Simulation summary

Th2N2BrCl [P4mm] by PET-MAD-S 1.6 (machine-learned potential) → conventional cell volume 123.7 Å³, number of atoms in the cell 6, volume per atom 20.62 Å³
Pd27Ir3Y10 [I4/m] by DFT (r2SCAN) → conventional cell volume (Z = 4) 2734 Å³
RbGeBr3 [P2_13] by r2SCAN+rVV10 → conventional cell volume 765.0 Å³, number of atoms in the cell 20
Pt [Im-3m] by N12 → conventional cell volume 30.68 Å³, number of atoms in the cell 2